Simulation summary

- Ba6Cu2In (#71): r²SCAN In 5p orbital occupancy per atom 3.5, EF-referenced center of mass of the occupied In 5p partial DOS -0.74 eV
- Na3(SeO4)F (#215): r²SCAN Se 4p orbital occupancy per atom 1.4, band center ε_4p − E_VBM of occupied Se states -4.75 eV, O 2p orbital occupancy per atom 5.0, band center ε_2p − E_VBM of occupied O states -1.66 eV, F 2p orbital occupancy per atom 5.8, band center ε_2p − E_VBM of occupied F states -0.27 eV
- La2Ni7P4 (Pmn21): r²SCAN P 3p orbital occupancy per atom 3.8, EF-referenced center of mass of the occupied P 3p partial DOS -4.86 eV
- Sr5PbS6 (#12): r²SCAN+rVV10 Pb 6s orbital occupancy per atom 2.0, band center ε_6s − E_VBM of occupied Pb states -6.25 eV, Pb 6p orbital occupancy per atom 1.6, S 3p orbital occupancy per atom 5.4, band center ε_3p − E_VBM of occupied S states -1.35 eV
- Sc4AsTe3 (#65): r²SCAN Sc 3d orbital occupancy per atom 1.9, EF-referenced center of mass of the occupied Sc 3d partial DOS -2.81 eV, As 4s orbital occupancy per atom 1.6, EF-referenced center of mass of the occupied As 4s partial DOS -11.73 eV, As 4p orbital occupancy per atom 4.1, EF-referenced center of mass of the occupied As 4p partial DOS -3.64 eV
- ErPt2Si2 (#129): r²SCAN Er 5d orbital occupancy per atom 2.2, EF-referenced center of mass of the occupied Er 5d partial DOS -3.10 eV, Pt 5d orbital occupancy per atom 8.9, EF-referenced center of mass of the occupied Pt 5d partial DOS -4.71 eV, Si 3p orbital occupancy per atom 2.9, EF-referenced center of mass of the occupied Si 3p partial DOS -4.50 eV
- MgPd5 (Cmmm): r²SCAN Pd 4d orbital occupancy per atom 9.4, EF-referenced center of mass of the occupied Pd 4d partial DOS -2.51 eV
- LiAmTi2O6 (#26): r²SCAN Am 6d orbital occupancy per atom 1.1, band center ε_6d − E_VBM of occupied Am states -4.72 eV, Am 5f orbital occupancy per atom 6.2, band center ε_5f − E_VBM of occupied Am states -0.60 eV, Ti 3d orbital occupancy per atom 2.0, band center ε_3d − E_VBM of occupied Ti states -4.87 eV